First-principles data

Q: What does r2SCAN meta-GGA give for Ba3HfIr2O9 (P63/mmc)?
A: The volume per atom is 13.9 A^3/atom.

Q: What does r2SCAN meta-GGA give for ScP$_3$O$_9$ (Cc, No. 9) (at 300 K)?
A: The cubic-to-harmonic force ratio in percent at classical thermal displacements is 13.

Task: estimate the r2SCAN+rVV10 result for OsTl$_2$Br$_4$F$_2$ (C2/m, No. 12).
Answer: Br 4p electron count per atom (filled states) 5.2, VBM-referenced center of mass of the occupied Br 4p partial DOS -2.82 eV, F 2p electron count per atom (filled states) 5.5 and VBM-referenced center of mass of the occupied F 2p partial DOS -5.14 eV

Task: estimate the r2SCAN+rVV10 result for C$_{14}$H$_{10}$CuO$_4$ (P2$_1$/c, No. 14).
Answer: magnetisation μ$_{0M}$ 0.041 T

Task: estimate the r2SCAN meta-GGA result for MgNi$_7$ (Fm$\bar{3}$m, No. 225).
Answer: electronic density of states near the Fermi level (within about 0.2 eV) 0.969 states/eV per atom, spin polarization around the Fermi energy -66.66 % and largest local spin magnetic moment μ$_{spin}$ 0.754 μ_B

Q: What does r2SCAN+rVV10 give for BaSrZnGa (R3m)?
A: The resistivity–mean free path product along the worst axis is 69.7 ×10⁻¹⁶ Ω m² and the transport spin polarization is -23 %.

Q: What does r2SCAN meta-GGA give for Pd$_3$NiTi$_2$HfAs$_4$ (Pm, No. 6)?
A: The C$_{44}$ is 61.4 GPa, the C$_{55}$ is 47.6 GPa, the C$_{66}$ is 66.6 GPa, the C$_{15}$ is -0.3 GPa, the C$_{25}$ is 1.5 GPa and the C$_{35}$ is 2.5 GPa.

Q: What does HSE06 hybrid DFT give for AlLiNa$_4$KAs$_3$ (P$\bar{1}$, No. 2) (temperature: 300)?
A: The highest principal lattice thermal conductivity at 300 K from the Peierls–Boltzmann equation with the HSE06 hybrid functional is 0.78 W/m-K, the Tr(κ$_L$)/3 of the isotope-pure crystal at 300 K from the phonon Boltzmann equation with HSE06 is 0.68 W/m-K, the four-phonon scattering fraction for heat-carrying phonons at 300 K (BTE, HSE06) is 14.8 %, the Λ at κ$_{cum}$/κ$_L$ = 0.5 (HSE06 phonon BTE, 300 K) is 10.5 nm, the aa component of the lattice thermal conductivity tensor at 300 K (phonon Boltzmann equation, DFT-HSE06) is 0.77 W/m-K and the phononic thermal conductivity κ$_{ph}$ parallel to the crystallographic b axis at 300 K from the BTE at the HSE06 level is 0.68 W/m-K.

Task: estimate the HSE06 hybrid DFT result for Dy$_2$S$_3$ (Pnma, No. 62).
Answer: high-frequency dielectric constant 6.89, refractive index n 2.62, Δn 0.076, normal-incidence reflectivity from ε$_∞$ 0.201 and high-frequency polarizability α$_∞$ 17.0 Å³ per formula unit
When Dy2S3 (γ, Th3P4-defect structure, I-43d) is measured, the electronic permittivity is 7.8.

Task: estimate the DFT (PBEsol) result for SrMn2F6 (C2/m) (remark: not the ground state).
Answer: net magnetic moment μ 1.11 μ_B/atom

Task: estimate the GAM result for the (110) NiPt$_4$Co$_4$ surface (I4/mmm, No. 139) (11.2 Å film).
Answer: calculated energy gap 0.00 eV

Task: estimate the r2SCAN meta-GGA result for InCuSeS (I2$_1$2$_1$2$_1$, No. 24) (at 300 K).
Answer: intragrain lattice thermal conductivity along a for a grain size of 100 nm 2.6 W/m-K, grain-interior phonon thermal conductivity parallel to b at 100 nm grain size 2.5 W/m-K and intragrain lattice thermal conductivity along c for a grain size of 100 nm 2.5 W/m-K